DFT results

Gd3ScO (Pm-3m); rMS-RPBEl (remark: not the ground state); magnetic moment: 22.20 μB/formula unit
Ta4PtP (P4/mcc); r2SCAN meta-GGA; magnetic moment: 0.00 μB/formula unit
LaRu2B2 (Fddd); r2SCAN meta-GGA; magnetic moment: 0.00 μB/formula unit
Ru3Rh (P63/mmc); r2SCAN meta-GGA; magnetic moment: 0.00 μB/formula unit
Sr3TiO5 (I4/mcm); r2SCANh; magnetic moment: 0.00 μB/formula unit
211 MAX phase Zr2AlC; DFT-LDA; magnetic moment: 0.00 μB/formula unit
CuTiMoO6 (C2); r2SCAN meta-GGA; magnetic moment: 0.00 μB/formula unit
Cr5Se8 (C2/m); r2SCAN meta-GGA; magnetic moment: 14.04 μB/formula unit
GaCrO3 (R3c); r2SCAN+U; magnetic moment: 3.0 μB/formula unit
ThCo2B2 (Fddd); r2SCAN meta-GGA; magnetic moment: 0.00 μB/formula unit
CrPt4 (I4/m); DFT (PBEsol) (remark: not the ground state); magnetic moment: 1.07 μB/formula unit
ScMnNi4 (F-43m); r2SCAN+rVV10; magnetic moment: 5.51 μB/formula unit
FeCoNi2 (P4/mmm); DFT (PBEsol); magnetic moment: 5.57 μB/formula unit
B2O3 (Pbcn); PBE0; magnetic moment: 0.00 μB/formula unit
FeGeAl (I4mm); PBEsol+SOC (remark: other calculations of this phase find no net moment); magnetic moment: 0.99 μB/formula unit
η-Mo3Ni3C; revTPSS; magnetic moment: 0.00 μB/formula unit
GdLiO2 (R-3m); r2SCAN meta-GGA (remark: other calculations of this phase find no net moment); magnetic moment: 7.0 μB/formula unit
SrCuCrSe3 (P21/m); r2SCAN meta-GGA; magnetic moment: 0.00 μB/formula unit
Fe3Zn (Cmmm); DFT (PBEsol) (remark: doubtful; other calculations of this phase find no net moment); magnetic moment: 2.63 μB/formula unit
MgNiO2 (P42/mmc); r2SCAN+U; magnetic moment: 0.00 μB/formula unit
SrFe2HfO6 (R32); DFT (PBEsol) (remark: another spin order may be lower); magnetic moment: 5.96 μB/formula unit
Ti2TaSn2C2 (P-3m1); r2SCAN meta-GGA; magnetic moment: 0.00 μB/formula unit
V2SiSe5 (Cm); r2SCAN+rVV10 (remark: the magnetic order is undecided); magnetic moment: 3.00 μB/formula unit
CrWO4 (Cmmm); r2SCAN+U; magnetic moment: 4.00 μB/formula unit